DFT results

Y3RhPt2Zn2Sn [No. 38] was studied in r2SCAN, where its (V_xx − V_yy)/V_zz at the Sn site equals 0.97.